Within PBEsol, Li3PSe4 (Pmn21) (-1.6% biaxial strain in the (010) plane) (remark: doubtful) is found to have a reciprocal of the direction-averaged inverse hole effective mass of 1.359 m_e.
Within r2SCAN, rhombohedral Au5 Ba1 In1 (R-3m, no. 166) is found to have a real part of the dielectric function at 633 nm of -9.5 and an Im(ε) at 633 nm of 16.
LaH2I (R-3m) was studied in r2SCAN+rVV10, where its hole effective mass in the ab plane equals 0.88 m_e.
Within GW (G₀W₀@r2SCAN), orthorhombic Al1 Ba1 La1 O4 (P2_12_12_1, no. 19) is found to have a renormalisation factor Z at the valence-band maximum of 0.77 and a quasiparticle renormalization factor Z at the CBM of 0.83.
Within r2SCAN, cubic dysprosium(III) oxide is found to have a shortest Dy–O distance of 2.25 angstrom.
Within r2SCAN, Li3MnO3 (P42/mnm) is found to have a ΔE_f of -2.09 eV per atom.
Within r2SCAN with HSE06 band edges, Sb on the Sm site in double perovskite O6SbSmSr2 (remark: further charges may be stable) is found to have a ZPL (e⁻ capture at q = +1) of 2.92 eV, a structural relaxation energy after a defect of charge +1 captures an electron of 0.95 eV, an avg. phonon energy (e⁻ capture at q = +1) of 64 meV, a lower limit of the Huang-Rhys parameter for electron capture at q = +1 of 14.7, a classical energy barrier to non-radiative electron capture by the defect in charge state +1 of 1.03 eV and a vertical emission energy for radiative electron capture by the +1 state of 1.97 eV.
Within r2SCAN+U, CaMn(SeO4)2 (I-4m2) is found to have a T_CW of -16 K.
tetragonal Rh1 Ta4 (I4/m, no. 87) was studied in r2SCAN, where its electronic density of states near the Fermi level (within about 0.2 eV) equals 0.651 states/eV per atom.
Within r2SCAN, tetragonal Pd2 W3 (I4/mmm, no. 139) (+1% biaxial strain in the (110) plane) is found to have a volume of 15.3 Å3/atom.
Within PET-OMAD-S (machine-learned potential), W3Ti2Si2C7 (R3m) (at 1.5 GPa) is found to have a volume of 12.0 Å3/atom.
C on O's site in Al2O3 (Pna21) (site 4a at 0.02 0.82 0.13) was studied in r2SCAN with HSE06 band edges, where its E(1−/2−) - E_VBM equals 4.42 eV and its E_CBM - E(1−/2−) equals 2.58 eV.
Within r2SCAN+rVV10, trigonal Gd1 I2 La1 Si2 (P3m1, no. 156) is found to have a volume of 29.1 Å3/atom.
Within r2SCAN, RbPb2YF8 (Pmmm) is found to have a theoretical band gap of 4.80 eV.
The point defect Lu_V in scheelite-type lutetium orthovanadate was studied in r2SCAN with HSE06 band edges, where its emission bandwidth at 300 K for electron capture by a center of charge -1 equals 0.61 eV.
Sr3CaPd (C2/m) was studied in r2SCAN, where its resistivity–mean free path product along the worst axis equals 53.6 ×10⁻¹⁶ Ω m².